DFT results

Q: What does r²SCAN give for the (011) facet of Cs₅KTi₂O₇ (Pc)?
A: The surface formation energy is 0.33 J m⁻².

Q: What does r²SCAN give for Mg$_2$CuSi (Amm2, no. 38)?
A: The free-carrier plasma frequency is 6.29 eV, the Fermi-surface rms average of v$_F$ is 9.36 ×10⁵ m/s, the bulk resistivity × electron mean free path is 12.7 ×10⁻¹⁶ Ω m², the ħω_p,min is 4.83 eV, the largest intraband plasma frequency is 8.08 eV and the best-axis ρλ is 8.57 ×10⁻¹⁶ Ω m².

Task: estimate the r²SCAN+rVV10 result for C32H30Cl4N4O4 (P-1).
Answer: d$_{NN}$(H–O) 1.06 angstrom, d$_{NN}$(C–H) 1.08 angstrom, d$_{NN}$(C–O) 1.22 angstrom, d$_{NN}$(C–N) 1.34 angstrom, distance between nearest carbon atoms 1.39 angstrom and d$_{NN}$(C–Cl) 1.73 angstrom

Task: estimate the PET-OMat-S+D3(BJ) (machine-learned potential) result for H$_3$GaNF$_3$ (Aem2, no. 39) (under biaxial strain of +2.25% in the (010) plane).
Answer: elastic strain energy 2.125 meV atom⁻¹ and ⟨σ$_∥$⟩ (tension positive) 1.612 GPa

Q: What does r²SCAN+rVV10 give for ZnC4N2S4O8F12 (P21/c)?
A: The E$_{hull}$ is 233 meV atom⁻¹, the cohesive energy (E$_{coh}$) is 4.17 eV atom⁻¹ and the ρ is 2.72 g/cm³.

Q: What does r²SCAN give for Rh6In5Al (Cmmm)?
A: The zz component of the Al electric-field-gradient tensor in its principal axis system is -0.31 ×10²¹ V/m², the EFG asymmetry parameter η at the Al site is 0.55, the Al quadrupolar coupling magnitude is 1.11 MHz and the position of the highest-frequency peak in the aluminum NQR spectrum is 0.315 MHz.

Task: estimate the r²SCAN+rVV10 result for YAsO$_3$ (R$\bar{3}$, no. 148).
Answer: zz component of the Y electric-field-gradient tensor in its principal axis system 1.96 ×10²¹ V/m², EFG asymmetry parameter η at the Y site 0.00, zz component of the As electric-field-gradient tensor in its principal axis system -28.5 ×10²¹ V/m², EFG asymmetry parameter η at the As site 0.00, As quadrupolar coupling magnitude 214 MHz and position of the highest-frequency peak in the arsenic NQR spectrum 107 MHz

Q: What does r²SCAN give for the (001) face of parawollastonite (calcium metasilicate) (outermost layer O, subsurface Ca and SiO, from the bulk band edges)?
A: The CBM depth below vacuum is 0.95 eV.